DFT results

| Formula | Space group | Theory | Remark | Total magnetic moment [μB per formula unit] |
|---|---|---|---|---|
| FePt$_{2}$Ni | Pmmm, #47 | vdW-DF-cx | - | 4.15 |
| Cu11CoIn4S16 | P-4m2 | r²SCAN+rVV10 | - | 2.70 |
| Ti4Cu3Ag3 | Amm2 | HSE06 | not the ground state | 3.94 |
| In$_{2}$Ti$_{5}$N$_{4}$ | R$\bar{3}$m, #166 | r2SCAN | - | 0.00 |
| NaMnAs | P4/nmm | rev-vdW-DF2 | not the ground state | 1.62 |
| Ba$_{2}$MnF$_{7}$ | C2/m, #12 | r²SCAN+U | - | 0.00 |
| V9InSn2 | P-3c1 | PBEsol | - | 0.00 |
| BaYb$_{2}$CuO$_{5}$ | Pnma, #62 | PBE0 | - | 0.00 |